First-principles data

AlZn2Pd5 (space group Pbam, No. 55) was studied in DFT (r2SCAN), where its states at the Fermi level per eV per atom of its element (Pd 4d) equals 0.17, its states at the Fermi level per eV per atom of its element (Zn 3d) equals 0.009 and its states at the Fermi level per eV per atom of its element (Al 3p) equals 0.41. Within DFT (r2SCAN), In2Pd4ZrHf (space group P-6m2, No. 187) is found to have a states at the Fermi level per eV per atom of its element (Hf 5d) of 0.92, a states at the Fermi level per eV per atom of its element (Zr 4d) of 1.11, a states at the Fermi level per eV per atom of its element (Pd 4d) of 0.18, a states at the Fermi level per eV per atom of its element (In 5s) of 0.027 and a states at the Fermi level per eV per atom of its element (In 5p) of 0.63. Ir6MoV (space group P-6m2, No. 187) was studied in DFT (r2SCAN), where its states at the Fermi level per eV per atom of its element (V 3d) equals 0.63, its states at the Fermi level per eV per atom of its element (Mo 4d) equals 0.55 and its states at the Fermi level per eV per atom of its element (Ir 5d) equals 0.42. Pt4Ca2GeSb3 (space group P-4m2, No. 115) was studied in DFT (r2SCAN), where its states at the Fermi level per eV per atom of its element (Ca 3d) equals 0.34, its states at the Fermi level per eV per atom of its element (Pt 5d) equals 0.38, its states at the Fermi level per eV per atom of its element (Ge 4s) equals 0.17, its states at the Fermi level per eV per atom of its element (Ge 4p) equals 0.32, its states at the Fermi level per eV per atom of its element (Sb 5s) equals 0.070 and its states at the Fermi level per eV per atom of its element (Sb 5p) equals 0.50. L12 Pd3Fe was studied in DFT (r2SCAN), where its states at the Fermi level per eV per atom of its element (Fe 3d) equals 0.33 and its states at the Fermi level per eV per atom of its element (Pd 4d) equals 0.39. Rh2Sc3Y2 (space group C2/m, No. 12) was studied in DFT (r2SCAN), where its states at the Fermi level per eV per atom of its element (Y 4d) equals 1.13, its states at the Fermi level per eV per atom of its element (Sc 3d) equals 0.97 and its states at the Fermi level per eV per atom of its element (Rh 4d) equals 0.21. Within DFT (r2SCAN), Ir3RuCa2Ge4 (space group P-4m2, No. 115) is found to have a states at the Fermi level per eV per atom of its element (Ca 3d) of 0.25, a states at the Fermi level per eV per atom of its element (Ru 4d) of 0.56, a states at the Fermi level per eV per atom of its element (Ir 5d) of 0.43, a states at the Fermi level per eV per atom of its element (Ge 4s) of 0.050 and a states at the Fermi level per eV per atom of its element (Ge 4p) of 0.32. Within DFT (r2SCAN), ZnCuRhLa (space group R3m, No. 160) is found to have a states at the Fermi level per eV per atom of its element (La 5d) of 0.62, a states at the Fermi level per eV per atom of its element (La 4f) of 0.070, a states at the Fermi level per eV per atom of its element (Rh 4d) of 0.37, a states at the Fermi level per eV per atom of its element (Cu 3d) of 0.084 and a states at the Fermi level per eV per atom of its element (Zn 3d) of 0.015. SrPtSn (space group C2/m) was studied in DFT (r2SCAN), where its states at the Fermi level per eV per atom of its element (Sr 4d) equals 0.34, its states at the Fermi level per eV per atom of its element (Pt 5d) equals 0.22, its states at the Fermi level per eV per atom of its element (Sn 5s) equals 0.052 and its states at the Fermi level per eV per atom of its element (Sn 5p) equals 0.42. Within r2SCAN+U, CoNiMgO4 (space group Imma, No. 74) is found to have a states at the Fermi level per eV per atom of its element (Ni 3d) of 0.16, a states at the Fermi level per eV per atom of its element (Co 3d) of 0.029 and a states at the Fermi level per eV per atom of its element (O 2p) of 0.071. InZn2Au2Sr (space group P-3m1, No. 164) was studied in DFT (r2SCAN), where its states at the Fermi level per eV per atom of its element (Sr 4d) equals 0.52, its states at the Fermi level per eV per atom of its element (Au 5d) equals 0.063, its states at the Fermi level per eV per atom of its element (Zn 3d) equals 0.007, its states at the Fermi level per eV per atom of its element (In 5s) equals 0.043 and its states at the Fermi level per eV per atom of its element (In 5p) equals 0.57. Within r2SCAN+rVV10, Ag2RhBa8 (space group C2/m, No. 12) is found to have a states at the Fermi level per eV per atom of its element (Ba 5d) of 0.72, a states at the Fermi level per eV per atom of its element (Rh 4d) of 0.11 and a states at the Fermi level per eV per atom of its element (Ag 4d) of 0.019.